1. Cs6OCl4 [R-3c]: r2SCAN+rVV10 lattice vibrational entropy at 50 K 129 J/(mol K), lattice vibrational entropy at 100 K 270 J/(mol K), lattice vibrational entropy at 200 K 442 J/(mol K), lattice vibrational entropy at 298 K 549 J/(mol K), lattice vibrational entropy at 600 K 738 J/(mol K), lattice vibrational entropy at 1000 K 878 J/(mol K)
2. BaZnB2O5 [C2]: r2SCAN lattice vibrational entropy at 50 K 18.9 J/(mol K), lattice vibrational entropy at 100 K 55.8 J/(mol K), lattice vibrational entropy at 200 K 121.5 J/(mol K), lattice vibrational entropy at 298 K 173.7 J/(mol K), lattice vibrational entropy at 600 K 292.5 J/(mol K), lattice vibrational entropy at 1000 K 395.1 J/(mol K)
3. Zn2MnS3 [Cc]: r2SCAN lattice vibrational entropy at 50 K 18.6 J/(mol K), lattice vibrational entropy at 100 K 57.0 J/(mol K), lattice vibrational entropy at 200 K 127.2 J/(mol K), lattice vibrational entropy at 298 K 178.8 J/(mol K), lattice vibrational entropy at 600 K 277.8 J/(mol K), lattice vibrational entropy at 1000 K 352.8 J/(mol K)
4. ScNbO4 [Pnc2]: r2SCAN lattice vibrational entropy at 50 K 3.6 J/(mol K), lattice vibrational entropy at 100 K 19.8 J/(mol K), lattice vibrational entropy at 200 K 63.0 J/(mol K), lattice vibrational entropy at 298 K 102.6 J/(mol K), lattice vibrational entropy at 600 K 191.4 J/(mol K), lattice vibrational entropy at 1000 K 264.0 J/(mol K)